DFT results

Within DFT-HSE06, Ti3Ga in Pm-3m (remark: doubtful) is found to have a Fermi-surface average of v_F of 3.016 10⁵ m/s. Within DFT-PBEsol, SnAs3 in Pmm2 (remark: doubtful) is found to have a Fermi-surface average of v_F of 5.851 10⁵ m/s.